Formula & Space group & Method & Result \\
\hline
ScMnPt$_{4}$ & No. 216 & DFT (PBEsol) & conventional cell volume 399.7 Å³; number of formula units Z 4 \\
Y$_{3}$PdIn$_{2}$ & No. 164 & HSE12s & conventional cell volume (6 atoms) 151.1 Å³ \\
Ti3Re2Pt & P4/mmm & DFT (r2SCAN) & conventional cell volume 91.08 Å³; number of formula units Z 1 \\
Sr$_{4}$AlGaTe$_{8}$ & No. 6 & DFT (PBEsol) & conventional cell volume (14 atoms) 453.0 Å³ \\
Sr5Ni2 & C2/c & DFT (r2SCAN) & conventional cell volume 1002 Å³; number of atoms in the cell 28 \\
YLi$_{5}$F$_{8}$ & No. 119 & DFT (r2SCAN) & conventional cell volume (Z = 2) 278.5 Å³ \\
IrPd & No. 166 & PET-OMat-S (machine-learned potential) & conventional cell volume (hexagonal axes, 12 atoms) 178.2 Å³; volume per atom 14.85 Å³ \\
NbRuSe$_{4}$ & No. 12 & r2SCAN+rVV10 & conventional cell volume (24 atoms) 518.6 Å³; volume per atom 21.61 Å³ \\
Zn$_{2}$SiO$_{4}$ & No. 62 & DFT (r2SCAN) & conventional cell volume (28 atoms) 295.1 Å³ \\
BaCaSn$_{2}$O$_{6}$ & No. 123 & DFT (r2SCAN) & conventional cell volume 135.7 Å³; number of formula units Z 1; volume per atom 13.57 Å³ \\
Cu$_{3}$MoO$_{6}$ & No. 206 & DFT (r2SCAN) & conventional cell volume 860.0 Å³; number of atoms in the cell 80 \\
CdZnV$_{2}$O$_{6}$ & No. 2 & DFT (r2SCAN) & conventional cell volume 252.4 Å³; number of formula units Z 2 \\
MgIn2Te3I2 & P3m1 & r2SCAN+rVV10 & conventional cell volume 278.2 Å³; number of atoms in the cell 8 \\
AuZnPd$_{2}$In$_{2}$ & No. 8 & DFT (r2SCAN) & conventional cell volume (12 atoms) 206.4 Å³ \\
Nb$_{2}$VTe$_{4}$ & No. 12 & DFT (r2SCAN) & conventional cell volume (Z = 2) 341.7 Å³ \\
Hf$_{2}$GeSiO$_{8}$ & No. 12 & SevenNet-0+D3(BJ) (machine-learned potential) & conventional cell volume 254.1 Å³; number of formula units Z 2 \\
In$_{2}$PSb & No. 166 & DFT (r2SCAN) & conventional cell volume (hexagonal axes) 292.4 Å³; number of formula units Z 3; volume per atom 24.37 Å³ \\
Ga$_{2}$Al$_{2}$AsSb$_{3}$ & No. 160 & MACE-MPA-0 (machine-learned potential) & conventional cell volume (hexagonal axes) 680.9 Å³; number of formula units Z 3 \\
Bi$_{2}$Nb$_{3}$Te$_{5}$ & No. 1 & r2SCAN+rVV10 & conventional cell volume (Z = 1) 295.9 Å³; volume per atom 29.59 Å³ \\
Ta$_{3}$NbO$_{10}$ & No. 6 & DFT (PBE) & conventional cell volume (14 atoms) 198.7 Å³; volume per atom 14.19 Å³ \\
LaFe$_{2}$Al$_{8}$ & No. 55 & DFT (r2SCAN) & conventional cell volume 730.4 Å³; number of atoms in the cell 44 \\
monoclinic FeNbO4 & P2/c & DFT (r2SCAN) & conventional cell volume (Z = 2) 130.8 Å³; volume per atom 10.90 Å³ \\
Y$_{3}$Au$_{2}$Ga & No. 123 & DFT (r2SCAN) & conventional cell volume 137.8 Å³; number of formula units Z 1; volume per atom 22.97 Å³ \\
BaMn2Al2O6 & I-42m & PBE+U & conventional cell volume 758.1 Å³; number of atoms in the cell 44; volume per atom 17.23 Å³ \\
Fr$_{2}$CuAgO$_{4}$ & No. 38 & hybrid DFT (HSE06) & conventional cell volume (16 atoms) 391.8 Å³ \\
InGa$_{2}$AlO$_{6}$ & No. 148 & r2SCAN+D3(BJ)-ATM & conventional cell volume (hexagonal axes, 30 atoms) 312.8 Å³ \\
Zr$_{2}$CBi & No. 194 & DFT (r2SCAN) & conventional cell volume (8 atoms) 150.6 Å³; volume per atom 18.82 Å³ \\
PuSiPO & No. 26 & DFT (r2SCAN) & conventional cell volume 149.3 Å³; number of atoms in the cell 8 \\
AgPSe & No. 62 & DFT (PBEsol) & conventional cell volume 264.1 Å³; number of atoms in the cell 12 \\
ScGaO$_{3}$ & No. 54 & DFT (PBEsol) & conventional cell volume (20 atoms) 230.3 Å³ \\
BaHI & P4/nmm & DFT (PBE) & conventional cell volume 178.7 Å³; number of atoms in the cell 6 \\
LaBiO$_{2}$S & No. 156 & DFT (PBEsol) & conventional cell volume (5 atoms) 93.63 Å³; volume per atom 18.73 Å³ \\